Calculated properties

[ensemble Monte Carlo (on r2SCAN's valleys corrected by HSE06)] BaZn2O3 (Cmc2_1, orthorhombic), bands: hse06, direction: fastest, kelvin: 300, field: 100, length: 50 (remark: with imaginary phonons left out): mean electron velocity over the first 50 nm of travel (E = 100 kV/cm) = 0.80 10⁷ cm/s, electron mobility parallel to the electric field (Monte Carlo) = 120 cm2/V·s